DFT results

K2SrPb (space group P63/mmc, no. 194)
functional: r2SCAN+rVV10
unit-cell volume (Z = 2): 353.8 Å³

TiVO4 (space group Pca21, no. 29)
functional: r²SCAN
unit-cell volume (Z = 4): 243.4 Å³